First-principles data

PBE gives NbW<sub>2</sub>CN<sub>2</sub> (space group P3m1, No. 156) a unit-cell volume (6 atoms) of 63.81 Å³. MACE-MPA-0 (machine-learned potential) predicts that Hf<sub>5</sub>C<sub>4</sub>O (space group R-3m, No. 166) has a unit-cell volume (hexagonal axes) of 372.9 Å³, a number of atoms in the cell of 30 and a volume per atom of 12.43 Å³. mBEEF predicts that SrLa<sub>2</sub>Al<sub>2</sub> (space group Cmmm, No. 65) has a unit-cell volume (10 atoms) of 351.1 Å³ and a volume per atom of 35.11 Å³. r2SCAN gives Sr<sub>4</sub>AgAu<sub>3</sub>Bi<sub>4</sub> (space group Cm, No. 8) a unit-cell volume (24 atoms) of 719.4 Å³. PBE gives LiCuF<sub>2</sub> (space group P4/mmm, No. 123) a unit-cell volume (4 atoms) of 44.37 Å³. Stillinger-Weber (force field) gives Cd<sub>7</sub>S<sub>4</sub>TeSe<sub>2</sub> (space group Cm, No. 8) a unit-cell volume of 750.8 Å³ and a number of atoms in the cell of 28. PBE gives ZnSO<sub>4</sub> (space group C222<sub>1</sub>, No. 20) a unit-cell volume (Z = 4) of 369.8 Å³ and a volume per atom of 15.41 Å³. PET-OMAD-S (machine-learned potential) gives GaVS<sub>4</sub> (space group Cmmm, No. 65) a unit-cell volume of 220.7 Å³ and a number of formula units Z of 2. LDA predicts that Sb3O7(OH) (space group P1) has a unit-cell volume (Z = 1) of 130.4 Å³ and a volume per atom of 10.87 Å³. r2SCAN gives BaSc6Te8 (space group P2/m) a unit-cell volume of 453.6 Å³ and a number of formula units Z of 1. r²SCAN+rVV10 predicts that NaRuTeO<sub>6</sub> (space group P2/c, No. 13) has a unit-cell volume (Z = 2) of 229.3 Å³. r2SCAN gives Zr<sub>7</sub>O<sub>11</sub>N<sub>2</sub> (space group P1, No. 1) a unit-cell volume (Z = 2) of 470.0 Å³. PBEsol gives WNi3 (space group I4/mmm) a unit-cell volume (Z = 2) of 92.01 Å³. r²SCANh gives antifluorite Na<sub>2</sub>O a unit-cell volume (Z = 4) of 164.6 Å³. PBEsol gives pyrite-type PtBi2 (space group Pa-3) a unit-cell volume (12 atoms) of 304.6 Å³. r²SCAN+rVV10 gives PbCPH<sub>6</sub>Br<sub>3</sub> (space group Pm, No. 6) a unit-cell volume of 215.4 Å³ and a number of atoms in the cell of 12. PET-OMat-S (machine-learned potential) gives Pt<sub>3</sub>Ge (space group Imma, No. 74) a unit-cell volume (16 atoms) of 250.7 Å³. LDA predicts that MgInGaSnN<sub>4</sub> (space group Pm, No. 6) has a unit-cell volume (8 atoms) of 106.8 Å³. r²SCAN+rVV10 gives Ga<sub>2</sub>SnSi<sub>2</sub>Te<sub>3</sub> (space group R3m, No. 160) a unit-cell volume (hexagonal axes) of 697.4 Å³ and a number of formula units Z of 3. r2SCAN predicts that Mg2GdAg (space group I4/mmm) has a unit-cell volume of 176.0 Å³ and a number of formula units Z of 2. r²SCAN+rVV10 predicts that Na2ClBr (space group R-3m) has a unit-cell volume (hexagonal axes) of 280.4 Å³ and a number of atoms in the cell of 12. PBE gives KBiO<sub>3</sub> (space group R-3c, No. 167) a unit-cell volume (hexagonal axes, Z = 6) of 463.2 Å³. PBEsol predicts that Bi2Ta3NbGe4Sb2 (space group I4mm) has a unit-cell volume (24 atoms) of 463.0 Å³. PBEsol predicts that SiS2 (space group C2) has a unit-cell volume of 614.9 Å³, a number of atoms in the cell of 24 and a volume per atom of 25.62 Å³.